Simulation summary

Calculations on AgAuAl (I4mm) with DFT (r2SCAN) yield an energy above hull of 78 meV/atom, a cohesive energy of 3.49 eV/atom, a states at Fermi level of 0.23 per eV per atom, an unenhanced Sommerfeld coefficient of 1.65 mJ/(mol K²), a density of 11.2 g/cm³ and a formation energy with spin-orbit coupling of -0.212 eV/atom.
Calculations on tetragonal ZnBeGe2N4 (No. 82) with DFT (r2SCAN) yield a vibrational entropy (50 K) of 3.2 J/(mol K), a vibrational entropy (100 K) of 20.0 J/(mol K), a vibrational entropy (200 K) of 64.0 J/(mol K), a vibrational entropy (298 K) of 108.0 J/(mol K), a vibrational entropy (600 K) of 216.8 J/(mol K) and a vibrational entropy (1000 K) of 311.2 J/(mol K).
With PBEsol+DMFT, we obtain for VSb2 (I4/mcm) (-3% biaxial strain in the (110) plane, other dimensions held) an electronic heat capacity coefficient γ of 8.409 mJ/(mol K²).
Calculations on tetragonal NbPt9Cu2 (No. 123) with DFT (r2SCAN) yield an energy above hull of 23 meV/atom, a cohesive energy of 5.79 eV/atom, a states at Fermi level of 1.07 per eV per atom, an unenhanced Sommerfeld coefficient of 30.4 mJ/(mol K²), a density of 18.43 g/cm³ and a formation energy with spin-orbit coupling of -0.326 eV/atom.